First-principles data

Fe-Rh compound Fe₄Rh₃ [I4/mmm, No. 139] by r²SCAN => stiffness matrix element C11 288 GPa, stiffness matrix element C12 140 GPa, stiffness matrix element C13 179 GPa, stiffness matrix element C33 266 GPa, stiffness matrix element C44 130 GPa, stiffness matrix element C66 119 GPa
Y-Zr-Ag compound YZr₂Ag [P4mm, No. 99] by r²SCAN => B0 80 GPa
M'-yttrium tantalate [P2/c, No. 13] by r²SCAN => net spin moment 0.00 μB/atom
amorphous HfO₂/Al₃Pt interface by r²SCAN (remark: a learned potential made the glass; this method failed a lab check: effective work function on HfO₂) => eWF 3.47 eV
C14H18N4 [Pc] by r2SCAN+rVV10 => energy above the hull (EAH) 186 meV per atom, energy of cohesion 4.73 eV per atom, crystallographic density Dx 1.32 g/cm^3
MnNbOF5·4H2O [P21] by r2SCAN+U+rVV10 => atomic volume 9.9 Å³/atom
cesium silver fluoride (Cs₃AgF₇) [P4/mbm, No. 127] by r²SCAN => mean Cs Bader volume 34.6 Å³, mean Ag Bader volume 10.9 Å³, mean F Bader volume 15.9 Å³
Ga2VPO8 [P-4] by r²SCAN (remark: doubtful) => harmonic mean of the directional hole effective masses 8.590 m₀
cesium strontium plutonium oxide (Cs₄SrPu₃O₁₂) [Im3̄m, No. 229] by HSE06 => theoretical band-gap energy 1.85 eV
hexagonal La2O3 [P-3m1], Al on La's site next to a vacancy of La by HSE06 (remark: Al_La–v_La can rearrange into a lower defect) => binding energy of the complex for Al_La× + V_La′′′ -> (Al_La-V_La)′′′ (energy cost of separating the pair) 0.26 eV
Na6MnSe4 [P63mc] by r2SCAN+rVV10 (remark: without LO-TO splitting) => highest optical phonon frequency at Γ 240 cm⁻¹
B₂BiLiO₅ [C2/c, No. 15] by HSE06 => theoretical band-gap energy 4.81 eV
magnesium palladium platinum oxide (MgPdPt₂O₆) [Cmmm, No. 65], interstitial hydrogen by r2SCAN with HSE06 band edges (remark: further charges may be stable) => number of unpaired spins in charge state +1 0.00, number of unpaired spins in charge state 0 1
BaRhSb [P213] by r2SCAN+rVV10 => formation energy per atom -0.89 eV per atom
VOF₃ (vanadium(V) oxyfluoride) [Pc, No. 7] by r2SCAN+rVV10 => layer-to-layer distance in the crystal 4.52 Å, min. interlayer contact length 2.84 Å
calcium palladium phosphide (Ca₂PdP₂) [C2/m, No. 12] by r²SCAN => 450 nm reflectance 39 %, 550 nm reflectance 36 %, 633 nm reflectance 35 %, 650 nm reflectance 35 %